ScPdGa5 (P4/mmm); DFT-r2SCAN; volume of the unit cell: 120.2 Å³; number of formula units Z: 1
Ta5Pd2 (I4/mmm); DFT-PBEsol; volume of the unit cell (Z = 2): 234.6 Å³
SrGe3Te4 (Pm); DFT-r2SCAN; volume of the unit cell (8 atoms): 245.0 Å³
LaCoPd2Ga4 (R-3m); DFT-r2SCAN; volume of the unit cell (hexagonal axes): 418.1 Å³; number of formula units Z: 3
TiSn (I4/mmm); rev-vdW-DF2; volume of the unit cell: 177.4 Å³; number of atoms in the cell: 8
Sc3Ir2Mg3 (P-62m); DFT (LDA); volume of the unit cell: 149.7 Å³; number of formula units Z: 1
SrPt2Sb2 (P4/nmm); r2SCAN+rVV10; volume of the unit cell: 230.8 Å³; number of formula units Z: 2
NdAlSi (I41md); DFT-PBE; volume of the unit cell (Z = 4): 264.0 Å³
ZnO (F-43m); PET-OMat-S (machine-learned potential); volume of the unit cell: 99.17 Å³; number of atoms in the cell: 8
MgCd5Te6 (R3); SevenNet-l3i5+D3(BJ) (machine-learned potential); volume of the unit cell (hexagonal axes, 36 atoms): 1243 Å³; volume per atom: 34.53 Å³
YNi3Tl2 (Cmmm); DFT-r2SCAN; volume of the unit cell: 214.4 Å³; number of formula units Z: 2; volume per atom: 17.87 Å³
In2NiSn (Fm-3m); DFT-PBEsol; volume of the unit cell: 329.4 Å³; number of atoms in the cell: 16